Calculated properties

compound; space group; functional; result
KTl₂In₃F₁₂; R-3m; r2SCAN meta-GGA; "principal EFG component Vzz at the In site -10.7 ×10²¹ V/m²; ηQ(In) 0.17; In quadrupolar coupling magnitude 200 MHz; position of the highest-frequency peak in the indium NQR spectrum 33.3 MHz"
CuAu₂; C2/m; r2SCAN meta-GGA; "principal EFG component Vzz at the Cu site -1.20 ×10²¹ V/m²; ηQ(Cu) 0.00; Cu quadrupolar coupling magnitude 6.39 MHz; position of the highest-frequency peak in the copper NQR spectrum 3.20 MHz"
Ti₆NiPt₅; C2/m; r2SCAN meta-GGA; "principal EFG component Vzz at the Ni site -1.96 ×10²¹ V/m²; ηQ(Ni) 0.08; Ni quadrupolar coupling magnitude 7.68 MHz; position of the highest-frequency peak in the nickel NQR spectrum 3.84 MHz"
Sr₁₂Au₆N; R-3; r2SCAN meta-GGA; "principal EFG component Vzz at the N site 0.44 ×10²¹ V/m²; ηQ(N) 0.00; N quadrupolar coupling magnitude 0.219 MHz; position of the highest-frequency peak in the nitrogen NQR spectrum 0.164 MHz"
SrRhIrSn₂; P4/nmm; r2SCAN meta-GGA; "principal EFG component Vzz at the Sr site 2.39 ×10²¹ V/m²; ηQ(Sr) 0.00; Sr quadrupolar coupling magnitude 17.6 MHz; position of the highest-frequency peak in the strontium NQR spectrum 2.94 MHz; ηQ(Rh) 0.00"
Ni3PtGa3Al; R3; r2SCAN meta-GGA; "principal EFG component Vzz at the Ni site -0.65 ×10²¹ V/m²; ηQ(Ni) 0.92; Ni quadrupolar coupling magnitude 2.53 MHz; position of the highest-frequency peak in the nickel NQR spectrum 1.43 MHz; principal EFG component Vzz at the Ga site -6.21 ×10²¹ V/m²; ηQ(Ga) 0.09"
CaLa₂HfAs₄; P2/m; r²SCAN+rVV10; "principal EFG component Vzz at the Ca site 0.30 ×10²¹ V/m²; ηQ(Ca) 0.57; Ca quadrupolar coupling magnitude 0.298 MHz; position of the highest-frequency peak in the calcium NQR spectrum 0.062 MHz; principal EFG component Vzz at the Hf site -9.12 ×10²¹ V/m²; ηQ(Hf) 0.13"
Pd3GaSb; P21/m; r2SCAN meta-GGA; "principal EFG component Vzz at the Ga site 6.49 ×10²¹ V/m²; ηQ(Ga) 0.47; Ga quadrupolar coupling magnitude 26.8 MHz; position of the highest-frequency peak in the gallium NQR spectrum 13.9 MHz; principal EFG component Vzz at the Sb site -10.1 ×10²¹ V/m²; ηQ(Sb) 0.90"
ScMg₂SnC; P4/mmm; r2SCAN meta-GGA; "principal EFG component Vzz at the Sc site -11.2 ×10²¹ V/m²; ηQ(Sc) 0.00; Sc quadrupolar coupling magnitude 59.3 MHz; position of the highest-frequency peak in the scandium NQR spectrum 12.7 MHz; principal EFG component Vzz at the Mg site -3.91 ×10²¹ V/m²; ηQ(Mg) 0.23"
Ta₂WB₂; P4/mbm; r2SCAN meta-GGA; "principal EFG component Vzz at the Ta site -11.7 ×10²¹ V/m²; ηQ(Ta) 0.27; Ta quadrupolar coupling magnitude 895 MHz; position of the highest-frequency peak in the tantalum NQR spectrum 190 MHz; principal EFG component Vzz at the W site 2.09 ×10²¹ V/m²; ηQ(W) 0.00"
Pd₆PtSi; R-3; r2SCAN meta-GGA; "principal EFG component Vzz at the Pd site 7.61 ×10²¹ V/m²; ηQ(Pd) 0.15; Pd quadrupolar coupling magnitude 122 MHz; position of the highest-frequency peak in the palladium NQR spectrum 36.3 MHz; principal EFG component Vzz at the Si site -2.34 ×10²¹ V/m²; ηQ(Si) 0.00"
Cs₂La₂US₆; C2/m; r²SCAN+rVV10; "principal EFG component Vzz at the Cs site -11.1 ×10²¹ V/m²; ηQ(Cs) 0.11; Cs quadrupolar coupling magnitude 0.917 MHz; position of the highest-frequency peak in the cesium NQR spectrum 0.196 MHz; principal EFG component Vzz at the La site 8.42 ×10²¹ V/m²; ηQ(La) 0.02"
Ba₂AlSiP; P2₁/m; r²SCAN+rVV10; "principal EFG component Vzz at the P site -3.52 ×10²¹ V/m²; ηQ(P) 0.30"
Na₄Cd₃(CO₃)₄(OH)₂; P2₁/c; r²SCAN+rVV10; "principal EFG component Vzz at the H site 3.35 ×10²¹ V/m²; ηQ(H) 0.05; H quadrupolar coupling magnitude 0.231 MHz; position of the highest-frequency peak in the hydrogen NQR spectrum 0.176 MHz"
Ca₃Ni₄Si₄N₃; I4/mmm; r2SCAN meta-GGA; "principal EFG component Vzz at the Ni site -1.88 ×10²¹ V/m²; ηQ(Ni) 0.29; Ni quadrupolar coupling magnitude 7.35 MHz; position of the highest-frequency peak in the nickel NQR spectrum 3.72 MHz"
K₂UAs₂Se₆; P-1; r²SCAN+rVV10; "principal EFG component Vzz at the K site -1.54 ×10²¹ V/m²; ηQ(K) 0.68; K quadrupolar coupling magnitude 2.24 MHz; position of the highest-frequency peak in the potassium NQR spectrum 1.20 MHz; principal EFG component Vzz at the As site -10.3 ×10²¹ V/m²; ηQ(As) 0.26"